Computed values

crystal, symmetry, theory, result
Ca2Ga4Pt3Zn, "P-4m2, No. 115", r2SCAN, unscreened intraband plasma energy 5.12 eV; smallest principal value of unscreened ħω_p 3.43 eV; lowest volume plasmon energy Ep 13.70 eV; −Re(ε)/Im(ε) at a wavelength of 633 nm 1.0; opaque-surface solar absorptance α_sol 29 %; daylight transmission at 10 nm thickness 34 %
Rb3AuPo, P63/m, r²SCAN+rVV10, unscreened intraband plasma energy 2.31 eV; smallest principal value of unscreened ħω_p 0.75 eV; lowest volume plasmon energy Ep 1.92 eV; transparency window width above the plasmon energy 0.86 eV; opaque-surface solar absorptance α_sol 70 %; daylight transmission at 10 nm thickness 87 %
AuC2Nb4, "Cmcm, No. 63", r2SCAN, unscreened intraband plasma energy 2.78 eV; smallest principal value of unscreened ħω_p 1.90 eV; lowest volume plasmon energy Ep 17.88 eV; opaque-surface solar absorptance α_sol 43 %; daylight transmission at 10 nm thickness 23 %; spectral width of the indefinite-permittivity range 0.00 eV
AuHfN, "Pmmn, No. 59", r2SCAN, unscreened intraband plasma energy 4.16 eV; smallest principal value of unscreened ħω_p 2.13 eV; lowest volume plasmon energy Ep 13.98 eV; −Re(ε)/Im(ε) at a wavelength of 633 nm 0.09; opaque-surface solar absorptance α_sol 51 %
Al2IrLi, "Fm-3m, No. 225", r2SCAN, unscreened intraband plasma energy 7.25 eV; lowest volume plasmon energy Ep 3.83 eV; transparency window width above the plasmon energy 0.00 eV; −Re(ε)/Im(ε) at a wavelength of 633 nm 1.8; opaque-surface solar absorptance α_sol 29 %; daylight transmission at 10 nm thickness 57 %
Cu2PtSe4, "Imma, No. 74", r2SCAN, unscreened intraband plasma energy 2.52 eV; smallest principal value of unscreened ħω_p 1.98 eV; lowest volume plasmon energy Ep 19.54 eV; opaque-surface solar absorptance α_sol 52 %; daylight transmission at 10 nm thickness 29 %; spectral width of the indefinite-permittivity range 0.00 eV
PdScSi2, "Cmcm, No. 63", r2SCAN, unscreened intraband plasma energy 4.38 eV; smallest principal value of unscreened ħω_p 2.70 eV; lowest volume plasmon energy Ep 17.53 eV; opaque-surface solar absorptance α_sol 45 %; daylight transmission at 10 nm thickness 27 %; spectral width of the indefinite-permittivity range 0.00 eV
C4SiV16, "C2/m, No. 12", r2SCAN, unscreened intraband plasma energy 2.09 eV; smallest principal value of unscreened ħω_p 1.89 eV; lowest volume plasmon energy Ep 23.04 eV; opaque-surface solar absorptance α_sol 39 %; daylight transmission at 10 nm thickness 16 %; spectral width of the indefinite-permittivity range 0.00 eV
Sc4FePt3, P4/mmm, r2SCAN, unscreened intraband plasma energy 5.94 eV; smallest principal value of unscreened ħω_p 4.76 eV; lowest volume plasmon energy Ep 12.53 eV; −Re(ε)/Im(ε) at a wavelength of 633 nm 0.55; opaque-surface solar absorptance α_sol 38 %; daylight transmission at 10 nm thickness 39 %
Ag4CaLa, "F-43m, No. 216", r2SCAN, unscreened intraband plasma energy 3.87 eV; lowest volume plasmon energy Ep 9.12 eV; −Re(ε)/Im(ε) at a wavelength of 633 nm 0.87; opaque-surface solar absorptance α_sol 34 %; daylight transmission at 10 nm thickness 43 %; interband ε2 averaged over 800–2500 nm 45
ordered CaCu2As0.5P1.5, "P-4m2, No. 115", r2SCAN, unscreened intraband plasma energy 4.67 eV; smallest principal value of unscreened ħω_p 2.18 eV; lowest volume plasmon energy Ep 16.13 eV; opaque-surface solar absorptance α_sol 49 %; daylight transmission at 10 nm thickness 49 %; spectral width of the indefinite-permittivity range 0.81 eV
Ag3Yb5, "I4/mcm, No. 140", r2SCAN, unscreened intraband plasma energy 2.29 eV; smallest principal value of unscreened ħω_p 2.09 eV; lowest volume plasmon energy Ep 4.66 eV; transparency window width above the plasmon energy 0.00 eV; −Re(ε)/Im(ε) at a wavelength of 633 nm 0.75; opaque-surface solar absorptance α_sol 31 %
Ag2Al6Pd, "Immm, No. 71", r2SCAN, unscreened intraband plasma energy 7.87 eV; smallest principal value of unscreened ħω_p 7.72 eV; lowest volume plasmon energy Ep 15.17 eV; −Re(ε)/Im(ε) at a wavelength of 633 nm 1.4; opaque-surface solar absorptance α_sol 26 %; daylight transmission at 10 nm thickness 54 %
AuCa4Rh, "C2/c, No. 15", r2SCAN, unscreened intraband plasma energy 2.74 eV; smallest principal value of unscreened ħω_p 2.51 eV; lowest volume plasmon energy Ep 9.53 eV; −Re(ε)/Im(ε) at a wavelength of 633 nm 0.64; opaque-surface solar absorptance α_sol 39 %; daylight transmission at 10 nm thickness 42 %
Ru2Y2Zn, "Immm, No. 71", r2SCAN, unscreened intraband plasma energy 4.55 eV; smallest principal value of unscreened ħω_p 3.46 eV; lowest volume plasmon energy Ep 13.20 eV; −Re(ε)/Im(ε) at a wavelength of 633 nm 0.00; opaque-surface solar absorptance α_sol 42 %; daylight transmission at 10 nm thickness 27 %
BaCuRh2, "R-3m, No. 166", r2SCAN, unscreened intraband plasma energy 2.71 eV; smallest principal value of unscreened ħω_p 0.74 eV; lowest volume plasmon energy Ep 6.61 eV; opaque-surface solar absorptance α_sol 42 %; daylight transmission at 10 nm thickness 25 %; spectral width of the indefinite-permittivity range 0.05 eV